Simulation summary

Sr4IrS6 [R-3c, rhombohedral] by PBEsol (remark: doubtful: the average over energy may be far from the value at the Fermi level itself, and can even change the other way) -> density of states within about 0.4 eV of the Fermi level 0.529 states/eV per atom
Ge3Bi2S6 [Cm, monoclinic] by HSEsol -> density of states within about 0.4 eV of the Fermi level 0.146 states/eV per atom
Hf3Zr4N7 [R3] by r2SCAN -> density of states within about 0.4 eV of the Fermi level 0.323 states/eV per atom
SrZnGa [P63/mmc, hexagonal], substitutional Ag on the Zn site, 1 out of 8 by HSE06 -> density of states within about 0.4 eV of the Fermi level 0.522 states/eV per atom
Ti6O7 [C2/m, monoclinic], substitutional N on the O site (site 3 of 4), 1 out of 14 by HSE06 (remark: doubtful: the cell isn't fully relaxed) -> density of states within about 0.4 eV of the Fermi level 0.240 states/eV per atom
FePt5 [P4/mmm, tetragonal], up-up-down spin configuration by PBEsol -> density of states within about 0.4 eV of the Fermi level 1.304 states/eV per atom, spin polarisation near the Fermi level 0.54 %, largest spin moment on one atom 2.935 μB, energy relative to the parallel start 87.80 meV per Fe atom
Ta5CN4 [P-6m2, hexagonal], neutral vacancy on the C sublattice, 40-atom supercell by r2SCAN -> density of states within about 0.4 eV of the Fermi level 0.233 states/eV per atom
Ni8Zr5Ti3 [I4/mmm, tetragonal] by OFR2 -> density of states within about 0.4 eV of the Fermi level 1.118 states/eV per atom
Ti8Ir3Ag [P4/mmm, tetragonal] by PBEsol -> density of states within about 0.4 eV of the Fermi level 0.566 states/eV per atom
B3Al4As6Bi [Imm2, orthorhombic] by HLE17 -> density of states within about 0.4 eV of the Fermi level 0.096 states/eV per atom
ScFe2Pt9 [P4/mmm, tetragonal], substitutional Co on the Pt site (site 4 of 4), doped with 2.78% cobalt by PBEsol (remark: not the ground state) -> density of states within about 0.4 eV of the Fermi level 0.899 states/eV per atom, spin polarisation near the Fermi level -22.75 %, net spin moment of the cell 36.94 μB, largest spin moment on one atom 3.325 μB
MnCu3Al4 [P4/mmm, tetragonal], neutral Mn-on-Cu antisite (next to 8 Al and 6 Cu), 32-atom supercell by PBEsol -> density of states within about 0.4 eV of the Fermi level 0.476 states/eV per atom, spin polarisation near the Fermi level -39.98 %, net spin moment of the cell 6.523 μB, largest spin moment on one atom 1.643 μB
Ti2Rh [C2/m] by r2SCAN -> density of states within about 0.4 eV of the Fermi level 0.930 states/eV per atom
MgCu2SnSe2S2 [P2], 1 + 1 superlattice by PBEsol -> density of states within about 0.4 eV of the Fermi level 0.208 states/eV per atom
Ti4MoBi [C2/m, monoclinic], substitutional Sb on the Bi site, 1 out of 6 by r2SCAN+rVV10+SOC -> density of states within about 0.4 eV of the Fermi level 0.759 states/eV per atom
MAX-phase niobium gallium carbide, substitutional Ge on the C site, 1 out of 8 by HSE06 -> density of states within about 0.4 eV of the Fermi level 0.359 states/eV per atom
GaMg3 [Pm-3m] by HSE06 -> density of states within about 0.4 eV of the Fermi level 0.301 states/eV per atom
MnIr7 [I4/mmm] by PBEsol -> density of states within about 0.4 eV of the Fermi level 0.943 states/eV per atom, highest zone-centre vibration of the computed cell 237.9 cm⁻¹, largest spin moment on one atom 2.714 μB
Tl5Te3 [I4/mcm, tetragonal] by LAK -> density of states within about 0.4 eV of the Fermi level 0.390 states/eV per atom
beta-tin by MGGAC -> density of states within about 0.4 eV of the Fermi level 0.458 states/eV per atom
CmSe2 [P4/nmm, tetragonal], substitutional As on the Se site (8-fold site), 1 out of 16 by LDA -> density of states within about 0.4 eV of the Fermi level 0.219 states/eV per atom, largest spin moment on one atom 6.636 μB
Zn6GeO8 [Fm-3m, cubic], at a pressure of 6 GPa by AM05 -> density of states within about 0.4 eV of the Fermi level 0.188 states/eV per atom
Hf2VS2Se3Te [Cm, monoclinic] by vdW-DF-cx -> density of states within about 0.4 eV of the Fermi level 0.451 states/eV per atom, spin polarisation near the Fermi level 33.08 %, largest spin moment on one atom 1.124 μB
SrZrPI [R3m, rhombohedral], substitutional Ca on the Sr site, 1 out of 7 by HSE06 (remark: doubtful: the average over energy may be far from the value at the Fermi level itself, and can even change the other way) -> density of states within about 0.4 eV of the Fermi level 0.431 states/eV per atom